Q: What does r2SCAN+rVV10 give for Zr$_{2}$Se in Pnnm, #58?
A: The G-modulus is 62 GPa and the Young's modulus (Y) is 161 GPa.

Task: estimate the PBEsol result for In3Al4P4As3 in R3m (at 3 GPa).
Answer: calculated energy band gap 0.70 eV

Q: What does HSE06 give for C$_{3}$H$_{4}$N$_{4}$Na$_{2}$O$_{7}$ in C2/c, #15?
A: The calculated energy band gap is 2.81 eV.

Task: estimate the r2SCAN result for Mg2TaAlB8 in P6/mmm.
Answer: G-modulus 159 GPa, Young's modulus (Y) 375 GPa, negative ratio of transverse to axial strain 0.18, mass per unit volume 5.20 g/cc, inverse volume compressibility 189 GPa and A^U 1.9